DFT results

Q: What does r2SCAN+rVV10 give for Co(0001) in contact with BaO(001) (rock salt type)?
A: The spacing is 2.56 Å.

Q: What does r2SCAN + SOC give for monoclinic CrSn(SO$_4$)$_2$ (space group No. 12)?
A: The magnetic anisotropy constant is 0.45 MJ/m³ and the magnetic anisotropy energy is 0.46 meV per magnetic atom.

Task: estimate the HSE result for Cd2Hg2ZnS5 (space group I-4m2).
Answer: calculated smallest direct gap 1.481 eV

Task: estimate the r2SCAN shifted to the HSE06 gap + SOC result for RbPbGaF6 (space group P312).
Answer: refractive index at long wavelengths 1.51, electronic permittivity 2.27, refractive index at 589 nm 1.53, birefringence at long wavelengths 0.039, birefringence at 589 nm 0.040 and Abbe number 41

Task: estimate the DD-r2SCANH result for wurtzite GaN (space group P63mc) (-2% biaxial strain in the (10-10) plane).
Answer: calculated smallest direct gap 3.728 eV
When unstrained GaN (2H, P63mc) is measured, the band gap is 3.39 eV (300 K).

Q: What does r²SCAN give for Zr2RuPtBi2 (space group I-42d) (at 300 K)?
A: The cubic forces at classical thermal displacements percent of harmonic is 14, the four phonon percent of heat carrying phonons scattering is 3 and the tunnelling percent of conductivity is 2.

Q: What does r2SCAN+rVV10 give for ZnRh$_2$O$_4$(110) on top of BeSe(110)?
A: The work of separation is 1.91 J/m², the shortest distance across is 1.50 Å and the interface dipole is -0.0945 eV.

Q: What does r2SCAN shifted to the HSE06 gap give for tetragonal BaWO$_4$?
A: The refractive index at long wavelengths is 1.88, the electronic permittivity is 3.52, the refractive index at 589 nm is 1.91, the birefringence at long wavelengths is 0.020, the birefringence at 589 nm is 0.022 and the Abbe number is 42.
Experimentally, BaWO4 (I41/a) has a refractive index of 1.84 (tetragonal, at 1064 nm).